## amorphous Ge–Sb–S (25 at.% Ge, 18 at.% Sb and 57 at.% S)
r2SCAN+rVV10 results
remark: a learned potential made the glass; its conductivities tend to be high
glass-limit thermal conductivity at 300 K from Cahill's formula: 0.36 W/(m K)
high-temperature limit of the Cahill-Pohl minimum thermal conductivity: 0.37 W/(m K)
longitudinal speed of sound: 2.82 km s⁻¹
transverse speed of sound: 1.58 km s⁻¹

## NiSnSe4 (C2/m)
r2SCAN+rVV10 results
net spin moment: 0.00 μ_B/atom

## HfWTi2O8 (Cmmm)
MS-B86bl results
theoretical energy gap: 0.00 eV

## SrSc4S6 (Cmcm)
DFT (r2SCAN) results
bulk modulus: 79 GPa